Simulation summary

When the vacancy-carbon pair (V_N–C_N) in sinoite (Si2N2O) is calculated with DFT-HSE06 (remark: C_N–v_N(+1) can rearrange into a lower defect; C_N–v_N can rearrange into a lower defect), the net spin moment (charge +1) is 1 μB.
When Y2GeSb (space group Cmcm) is calculated with r2SCAN+rVV10 (remark: metallic, and in good metals electrons carry most of the heat), the bulk over shear modulus is 1.74, the longitudinal sound speed is 4.59 km/s, the transverse sound speed is 2.62 km/s, the mean sound speed is 2.91 km/s, the Debye temperature is 292 K and the minimum lattice thermal conductivity is 0.62 W/(m K).